HSE06 run on orthorhombic tridymite (SiO2) (C2221), at 3 GPa finished: longest O–X distance (X = first-shell neighbor) = 1.612 Å, change in cell volume = -11.88 %
PBEsol run on zirconium oxide (Pnma, No. 62) finished: longest O–X distance (X = first-shell neighbor) = 2.127 Å